Calculated properties

[r2SCAN meta-GGA] NiCu12Au3 (P4/mmm): energy above hull = 6 meV/atom, cohesive energy = 3.88 eV/atom, states at Fermi level = 0.24 per eV per atom, unenhanced Sommerfeld coefficient = 9.0 mJ/(mol K²), density = 11.68 g/cm³, formation energy with spin-orbit coupling = -0.035 eV/atom
[r2SCAN meta-GGA] ZrW14Mo (Cmmm): energy above hull = 47 meV/atom, cohesive energy = 7.66 eV/atom, states at Fermi level = 0.38 per eV per atom, unenhanced Sommerfeld coefficient = 14.2 mJ/(mol K²), density = 17.74 g/cm³, formation energy with spin-orbit coupling = 0.024 eV/atom
[r2SCAN meta-GGA] As2BiS3Y6 (C2/m, No. 12): energy above hull = 50 meV/atom, cohesive energy = 5.37 eV/atom, states at Fermi level = 0.34 per eV per atom, unenhanced Sommerfeld coefficient = 9.6 mJ/(mol K²), density = 5.69 g/cm³, formation energy with spin-orbit coupling = -1.896 eV/atom
[r2SCAN+U] Mn2O9Sr3U (P-3m1, No. 164): energy above hull = 30 meV/atom, states at Fermi level = 0.017 per eV per atom, unenhanced Sommerfeld coefficient = 0.6 mJ/(mol K²), density = 6.32 g/cm³, states at Fermi level with spin-orbit coupling = 0.017 per eV per atom
[r2SCAN meta-GGA] AuPd4 (Immm, No. 71): energy above hull = 13 meV/atom, cohesive energy = 4.00 eV/atom, states at Fermi level = 1.26 per eV per atom, unenhanced Sommerfeld coefficient = 14.80 mJ/(mol K²), density = 13.37 g/cm³, formation energy with spin-orbit coupling = -0.038 eV/atom
[r2SCAN meta-GGA] La2Rh3CuAs4 (P-4m2): energy above hull = 26 meV/atom, cohesive energy = 4.94 eV/atom, states at Fermi level = 0.42 per eV per atom, unenhanced Sommerfeld coefficient = 10.0 mJ/(mol K²), density = 8.46 g/cm³
[r2SCAN meta-GGA] GaIn2Pd8 (Immm, No. 71): energy above hull = 72 meV/atom, cohesive energy = 4.15 eV/atom, states at Fermi level = 0.29 per eV per atom, unenhanced Sommerfeld coefficient = 7.6 mJ/(mol K²), density = 10.74 g/cm³
[r2SCAN+U+rVV10] Br5FeI (C2/c, No. 15): energy above hull = 109 meV/atom, states at Fermi level = 0.23 per eV per atom, unenhanced Sommerfeld coefficient = 3.85 mJ/(mol K²), density = 4.06 g/cm³, formation energy with spin-orbit coupling = -0.292 eV/atom
[r2SCAN meta-GGA] FeRu3Ti4 (Pmmm, No. 47): energy above hull = 11 meV/atom, cohesive energy = 5.96 eV/atom, states at Fermi level = 0.25 per eV per atom, unenhanced Sommerfeld coefficient = 4.72 mJ/(mol K²), density = 8.11 g/cm³
[r2SCAN meta-GGA] PrNi12B6 (Cmc21): energy above hull = 0.0 meV/atom, states at Fermi level = 0.45 per eV per atom, unenhanced Sommerfeld coefficient = 19.9 mJ/(mol K²), density = 7.88 g/cm³
[r2SCAN meta-GGA] Ba5Ga5Si (P-6m2, No. 187): energy above hull = 26 meV/atom, cohesive energy = 3.14 eV/atom, states at Fermi level = 0.44 per eV per atom, unenhanced Sommerfeld coefficient = 11.4 mJ/(mol K²), density = 5.32 g/cm³
[r2SCAN meta-GGA] CrIrAl2 (Fm-3m): energy above hull = 0.0 meV/atom, cohesive energy = 5.14 eV/atom, states at Fermi level = 0.33 per eV per atom, unenhanced Sommerfeld coefficient = 3.12 mJ/(mol K²), density = 9.01 g/cm³, formation energy with spin-orbit coupling = -0.681 eV/atom